Calculated properties

Task: estimate the r²SCAN+rVV10 with HSE06 band edges result for Fddd Ag2SO4(011) on F-43m InP(110).
Answer: valence offset (film less substrate) -1.56 eV and conduction offset (film less substrate) 0.221 eV

Task: estimate the r2SCAN result for LaMg₂Ag (Cmcm).
Answer: elastic constant (C44) 22.0 GPa, elastic constant (C55) 42.5 GPa and elastic constant (C66) 25.9 GPa

Q: What does SevenNet-0 (machine-learned potential) give for sodium bisulfide (NaHS) (I4/m) (-1.2% biaxial strain in the (001) plane)?
A: The volume is 18.4 Å³/atom.

Q: What does PET-OMat-S (machine-learned potential) give for Nb₄W₅Ta (P4/mmm)?
A: The shear modulus (Hill average) is 57.85 GPa, the Young's modulus (Hill average) is 160.0 GPa, the elastic constant C11 is 334.5 GPa, the elastic constant C12 is 175.6 GPa, the elastic constant C13 is 175.6 GPa and the elastic constant C33 is 333.9 GPa.